H$_6$LaO$_6$P$_3$ (space group P-1, no. 2), (001) face, O termination above H$_2$P and H, from the bulk band edges | DFT-r2SCAN | conduction band minimum below the vacuum level 1.81 eV
Sr3Al2N4 (space group Pnna), (001) surface, ending in 2 Sr over Sr, from the bulk band edges | DFT-r2SCAN | conduction band minimum below the vacuum level -0.06 eV